Simulation summary

Crystal; Space group; Case; Method; Remark; Result
stannite-type Cu2CdSiTe4; -; -; r2SCAN meta-GGA; -; atomic volume 27.9 Å^3/atom
BaAg2NpBr8; P-1; -; r2SCAN+rVV10; -; average electron effective mass 19.00 m_e
Ba3CaSi2; Ibam; Si vacancy, in the growth that favours it most; r2SCAN with HSE06 band edges; further charges may be stable; "ΔE_f(q = +3) with the Fermi energy at the VBM 0.34 eV; ΔE_f(q = +2) with the Fermi energy at the VBM 0.03 eV; ΔE_f(q = +1) with the Fermi energy at the VBM 0.17 eV"
Ba2Cu5Si4; C2/m, #12; -; r2SCAN meta-GGA; elastically unstable; C46 1.7 GPa
alpha-silver antimony sulfide; C2/c, #15; electrons in the conduction band; HSE06 + SOC; -; "absolute Seebeck coefficient S(T = 300 K) at doping level N = 1e+18 cm⁻³ -523 μV K⁻¹; absolute Seebeck coefficient S(T = 300 K) at doping level N = 1e+19 cm⁻³ -327 μV K⁻¹; absolute Seebeck coefficient S(T = 300 K) at doping level N = 1e+20 cm⁻³ -149 μV K⁻¹"
WPd2Ag; P4/mmm, #123; -; r2SCAN meta-GGA; -; "number of 5d electrons per tungsten atom in filled states 4.9; barycentre of the filled part of the W 5d band referenced to the Fermi energy -2.97 eV; number of 4d electrons per palladium atom in filled states 9.2; barycentre of the filled part of the Pd 4d band referenced to the Fermi energy -3.42 eV; number of 4d electrons per silver atom in filled states 9.8; barycentre of the filled part of the Ag 4d band referenced to the Fermi energy -4.48 eV"
Sc4NiAu3Pb4; P-43m, #215; -; r2SCAN meta-GGA; -; atomic volume 22.8 Å^3/atom
CaMgGe; Pnma; -; r2SCAN meta-GGA; -; "C11 113 GPa; C12 18.2 GPa; C13 20.6 GPa; C22 117 GPa; C23 33.6 GPa; C33 89.8 GPa"
MgCdBeSnS4; I-4, #82; -; PET-OMat-S (machine-learned potential); -; "second-order elastic constant C11 84.28 GPa; second-order elastic constant C12 50.54 GPa; second-order elastic constant C13 46.74 GPa; second-order elastic constant C33 47.72 GPa; second-order elastic constant C44 13.04 GPa"
La2MgIn; Pmmm; -; r2SCAN meta-GGA; -; formation energy from the elements -0.39 eV per atom
BaB2SnO6; R-3, #148; (0001)-plane biaxial strain: -0.5%; r2SCAN meta-GGA; -; "lowest ω_opt(Γ) (< 0 if imaginary) 93.95 cm^-1; average ε_∞ 3.041; orientationally averaged refractive index in the long-wavelength limit 1.744; birefringence (n_e − n_o) -0.096"
CuAl2Cr3S8; R3m, #160; -; r2SCAN meta-GGA; -; "log-log slope of magnetic moment versus volume 0.41; hydrostatic bulk modulus 98.2 GPa"
K6VP4; P63mc; -; r2SCAN+rVV10; -; "first-neighbor distance r(V–P) 2.26 Å; first-neighbor distance r(K–P) 3.22 Å"
TmMo2O7F; P2/c, #13; -; r2SCAN meta-GGA; -; "ΔE to next CB 0.00 eV; m_h 2.4 m_e; hole DOS mass m_dh 5.1 m_e; effective density of states at the valence band edge at 300 K 2.9e+20 per cm³"
Ta2TiIr; Fm-3m, #225; -; PBEsol+DMFT; -; "largest lasting magnetic moment of any d shell in the paramagnetic regime 0.180 μB; maximum equal-time d-shell moment 1.642 μB; quasiparticle mass enhancement factor m*/m_b 1.117"
Ba3FeSbO7; I4mm, #107; at T = 600 K; r2SCAN+U; -; "κ_L,a 3.3 W/m-K; lattice thermal conductivity along [010] 3.3 W/m-K; κ_lat (c axis) 1.3 W/m-K"
CaScSn; P4/nmm, #129; -; r2SCAN meta-GGA; -; "Bader volume averaged over Ca sites 16.8 Å^3; Bader volume averaged over Sc sites 15.4 Å^3; Bader volume averaged over Sn sites 53.8 Å^3"
Ba6AuP2; C2/m; -; r2SCAN+rVV10; -; density of states at the Fermi level 0.45 per eV per atom
Ba3LaB24; P4/mmm, #123; -; r2SCAN meta-GGA; -; atomic volume 10.8 Å^3/atom
potassium fluorohafnate; C2/c, #15; at T = 300 K; r2SCAN meta-GGA; -; "3rd-order/2nd-order force ratio in percent for thermal displacements with classical statistics 18; four-phonon scattering as a percentage of all scattering of heat-carrying phonons 19; percentage of lattice thermal conductivity from wave-like tunnelling 33"
Tl5LaS4; C2/m, #12; -; r2SCAN+rVV10; -; "first-neighbor distance r(Tl–S) 2.81 Å; first-neighbor distance r(La–S) 2.88 Å"
La3Bi2S(11-20) surface; P-3m1, #164; 8.9 Å thick; HSE06 hybrid DFT; doubtful; work function φ 3.22 eV
HfRh6Au2; Immm, #71; -; DFT (PBEsol); -; DOS near E_F (about ±0.2 eV) 1.253 states/eV per atom
Ti2Rh5As; Pbam, #55; -; r2SCAN meta-GGA; -; "volume-normalised absorption cross-section of a small spherical particle in water over 400–700 nm 6.2 μm²/μm³; volume-normalised absorption cross-section of a small spherical particle in water over 700–1350 nm 2.8 μm²/μm³"
RbSb2; C2/m, #12; electrons in the conduction band; r2SCAN + SOC; The undoped crystal's own electrons and holes change the coefficient by 10 μV/K or more up to 10¹⁸ per cm³ at 600 K and up to 10¹⁹ at 900 K, and the second set's often at heavier doping and lower temperature too. Those values hang on the gap, and on giving electrons and holes the same relaxation time. r2SCAN usually makes a gap too narrow. HSE06 gives these bands a gap of 0.83 eV; "peak relaxation-time-normalized power factor at 300 K 14 ×10¹⁰ W/(m K² s); peak relaxation-time-normalized power factor at 600 K 41 ×10¹⁰ W/(m K² s); peak relaxation-time-normalized power factor at 900 K 63 ×10¹⁰ W/(m K² s)"
SrZnO2; Pnma; (001) surface, ending in O over SrZn, from the bulk band edges; HSE06 hybrid DFT; -; surface EA 2.52 eV
Cs2TlCl5(1 0 0) surface; I4mm, #107; 7.7 Å thick; HISS+SOC; -; surface ionization potential 8.43 eV
CuHTe; P-1, #2; -; r2SCAN+rVV10; -; "⟨q_Bader⟩(Cu) 0.17 e; ⟨q_Bader⟩(H) -0.02 e; ⟨q_Bader⟩(Te) -0.15 e"
Mn2Ge; P63/mmc; at 600 K; r2SCAN meta-GGA; -; "median mean free path Λ of thermal energy carriers 3.2 nm; median v_g (heat carriers) 2.5 km/s; median heat-carrier lifetime 1.4 ps"
La2AsBi; R-3m, #166; -; PET-OMAD-S (machine-learned potential); -; atomic volume 32.3 Å^3/atom
Zr2Ni2AlSb; I-42d; electrons; r2SCAN + SOC; The undoped crystal's own electrons and holes change the coefficient by 10 μV/K or more up to 10¹⁸ per cm³ at 600 K and up to 10¹⁹ at 900 K, and the second set's often at heavier doping and lower temperature too. Those values hang on the gap, and on giving electrons and holes the same relaxation time. HSE06 gives these bands a gap of 0.71 eV; "absolute Seebeck coefficient S(T = 900 K) at doping level N = 1e+18 cm⁻³ -327 μV K⁻¹; absolute Seebeck coefficient S(T = 900 K) at doping level N = 1e+19 cm⁻³ -386 μV K⁻¹; absolute Seebeck coefficient S(T = 900 K) at doping level N = 1e+20 cm⁻³ -314 μV K⁻¹; absolute Seebeck coefficient S(T = 900 K) at doping level N = 1e+21 cm⁻³ -136 μV K⁻¹"
CuIn5Te8; P-42m, #111; at T = 300 K; r2SCAN+rVV10; -; "frequency below which phonons contribute 50% of κ_L in 100 nm grains 32 cm^-1; frequency below which phonons contribute 90% of κ_L in 100 nm grains 57 cm^-1"